Computed values

Within PET-OMat-S (machine-learned potential), ordered Cu2Al0.5In0.5S3 [Cm] is found to have a vt (polycrystal) of 2.350 km s⁻¹ and a Debye temperature ΘD from the average sound velocity of 293.2 K.

Within r2SCAN, the titanium silver carbide Ti2AgC [Cmcm] is found to have a calculated energy gap of 0.0 eV.

the magnesium manganese selenide MgMnSe2 [P4/nmm] (periodic 2/2 multilayer) was studied in PBEsol (remark: not the ground state), where its average volume per atom equals 20 Å^3/atom.

the barium erbium selenide BaEr2Se4 [Pnma] (at 600 kelvin) was studied in r²SCAN+rVV10, where its lattice thermal conductivity along the a axis within a single 100 nm grain equals 0.78 W/(m·K), its lattice thermal conductivity along the b axis within a single 100 nm grain equals 1.6 W/(m·K) and its intragrain lattice thermal conductivity along c for a grain size of 100 nm equals 0.86 W/(m·K).

intermetallic Nb2RuAu [P4/mmm] was studied in r2SCAN, where its ρλ along the worst axis equals 15.7 ×10⁻¹⁶ Ω m².

The 119Sn Mössbauer spectrum of La3CoSn2 [Pnma] was studied in r2SCAN, where its average Mössbauer isomer shift (IS) referenced to CaSnO3 or SnO2 equals 1.84 mm/s.

Within r²SCAN+rVV10 with HSE06 band edges, P63/mmc Co(10-11) on I-42m Cu2CdSiTe4(110) (remark: this method failed a lab check: a barrier's change between two metals on one substrate) is found to have a Schottky barrier to the conduction band of 0.567 eV and a Schottky barrier to the valence band of 0.572 eV.

C18H12CuIN6S2 [P-1] was studied in r²SCAN+rVV10, where its average volume per atom equals 12 Å^3/atom.

Sc7Au3N2 [Cmmm] was studied in r2SCAN, where its avg. Im ε_inter for λ from 800 to 2500 nm equals 21.

Within r2SCAN, La3Au9Ga2 [Immm] is found to have an unscreened Drude plasma frequency ħω_p of 3.63 eV, a smallest principal Drude plasma energy ħω_p of 2.87 eV, an energy of the lowest-lying plasmon of 11.27 eV, a localized surface plasmon resonance quality factor −ε1/ε2 at 633 nm of 0.64, a solar-weighted absorptance of an optically thick sample of 35 % and a T_lum (film thickness 10 nm) of 32 %.

Within r²SCAN+U+rVV10, I7OV3 [P3m1] is found to have a ΔE_hull of 123 meV/atom, a D_calc of 5.16 g/cc and a formation energy E_f calculated with spin–orbit coupling (SOC) of -0.745 eV/atom.

Within r²SCAN+rVV10, the (100) surface of NaYbP2S6 [P-1] (ending in Na over S) is found to have a shift of the outer Na atoms toward the vacuum, relative to the slab midplane of -0.26 Å.

intermetallic Ni2AuZn8 [C2/m] was studied in r2SCAN, where its interband ε2 at 3 eV equals 13 and its interband ε2 at 5 eV equals 5.2.

Zn2(CO3)S [P21/c] was studied in r²SCAN+rVV10, where its D_calc equals 3.94 g/cc, its energy above the convex hull of competing phases equals 68 meV/atom and its cohesive energy equals 4.61 eV/atom.

Within r2SCAN, RuIn3 [P42/mnm] is found to have an a-axis CTE at room temperature of 8.4 10⁻⁶/K, a thermal expansion coefficient along the b axis at room temperature of 8.4 10⁻⁶/K and an axial thermal expansivity αc at room temperature of 7.6 10⁻⁶/K.

MnGaMoO6 [P42nm] (at 300 K) was studied in r²SCAN+U, where its median phonon MFP for thermal transport equals 65 nm, its median vg of heat-carrying phonons equals 4.2 km s⁻¹ and its median relaxation time of heat-carrying phonons equals 13 ps.

Within r2SCAN, Ba6Ti4Nb4O19 [Fmm2] is found to have a ΔHf of -3.1 eV/atom.

Fm-3m Au(100) on Pm-3m Na3OCl(100), fit 2 was studied in r²SCAN+rVV10 (remark: this method failed a lab check: work of separation), where its work of separation (WoS) equals 1.03 J/m².

Within r2SCAN, B2F3Gd3O6 [C2/c] is found to have a √⟨u²⟩ per Cartesian component for Gd at 298 K of 0.069 Å, a √⟨u²⟩ per Cartesian component for B at 298 K of 0.072 Å, a √⟨u²⟩ per Cartesian component for O at 298 K of 0.080 Å and a √⟨u²⟩ per Cartesian component for F at 298 K of 0.103 Å.

Within r²SCAN+rVV10, Ba4ClPSe2 [P2/m] is found to have an energy separation ΔE to the next valence band of 0.10 eV.

Within r²SCAN+rVV10 shifted to the HSE06 gap, the potassium palladium protactinium selenide KPdPaSe3 [Cmcm] is found to have a zero-frequency electronic refractive index of 2.87, an electronic dielectric constant of 8.23, a refractive index at 589 nm of 4.00, a double refraction at long wavelengths of 0.630, an optical anisotropy Δn (589 nm) of 2.397 and a direct-transition absorption onset at α = 1 × 10⁴ cm⁻¹ of 1.74 eV.

the cesium manganese telluride Cs2MnTe2 [Ibam] (at 300 kelvin) was studied in r²SCAN+rVV10, where its lattice thermal conductivity κL in the a direction equals 0.54 W/(m·K), its b-axis lattice thermal conductivity equals 0.45 W/(m·K) and its lattice thermal conductivity along [001] equals 1.1 W/(m·K).

Within PBEsol, the lanthanum iron aluminum oxide La3FeAl2O9 [Cmmm] (ε_[010] = +1.6%, uniaxial) (remark: doubtful) is found to have an average volume per atom of 11 Å^3/atom.

Pnma YFeO3(110) on R-3c TeO3(01-12) was studied in r²SCAN+rVV10 with HSE06 band edges, where its VBO (YFeO3 − TeO3) equals 1.51 eV and its CBO (YFeO3 − TeO3) equals 2.00 eV.

Se2Te [P-3m1] was studied in r²SCAN+rVV10, where its shear modulus of elasticity equals 19.0 GPa, its elastic modulus (E) equals 47.2 GPa, its Poisson coefficient equals 0.24, its D_calc equals 5.76 g/cc, its bulk modulus equals 26.4 GPa and its universal anisotropic index equals 2.3.

Within PET-OMat-S (machine-learned potential), intermetallic TaAg8 [I4/mmm] ((001) in-plane biaxial strain of -0.8%) is found to have an energy relative to the unstrained structure of 0.039 meV/atom and a half-trace of the in-plane stress tensor (compression negative) of -0.102 GPa.

Within r2SCAN, the tantalum copper boride Ta4CuB [P4/mcc] is found to have a reflectivity at 450 nm of 51 %, a reflectivity at 550 nm of 56 %, a reflectivity at 633 nm of 60 % and a reflectivity at 650 nm of 59 %.

Within HSE06, the strontium aluminum telluride SrAl2Te4 [I422] is found to have an electronic dielectric constant of 6.57, an optical index n of 2.56, a Δn of 0.281, a below-bandgap Fresnel reflectance of 0.192 and a high-frequency polarizability α∞ of 35.8 Å³ per formula unit.

Mo5Pt4 [I4/mmm] was studied in r2SCAN, where its shear modulus of elasticity equals 111 GPa, its elastic modulus (E) equals 294 GPa, its Poisson coefficient equals 0.32, its D_calc equals 15.2 g/cc, its bulk modulus equals 277 GPa and its universal anisotropic index equals 1.3.

Sc3SiSe2 [Immm] was studied in r2SCAN, where its ΔHf equals -1.5 eV/atom.

Within r2SCAN, the silver rhodium fluoride Ag2RhF6 [P21/c] is found to have a ρλ along the worst axis of 117 ×10⁻¹⁶ Ω m² and a degree of transport spin polarisation of -100 %.

the calcium iron germanide Ca3Fe2Ge4 [C2/m] was studied in r²SCAN + spin-orbit coupling, where its MAE per unit volume equals 0.080 MJ/m³ and its MAE equals 0.046 meV per magnetic atom.